Calculated properties

Within HSE06, monoclinic molybdenum(III) chloride (C2/m, no. 12) is found to have a unit-cell volume (Z = 4) of 448.3 Å³.
BaCa(CO3)2 (P21/m) was studied in r2SCAN+rVV10, where its unit-cell volume equals 261.6 Å³, its number of atoms in the cell equals 20 and its volume per atom equals 13.08 Å³.
RhPt3 (Pm-3m) was studied in PBEsol, where its unit-cell volume equals 58.53 Å³, its number of atoms in the cell equals 4 and its volume per atom equals 14.63 Å³.
Within PBEsol, rhombohedral calcium gold phosphide CaAu4P2 (R-3m, no. 166) is found to have a unit-cell volume (hexagonal axes, 21 atoms) of 384.3 Å³.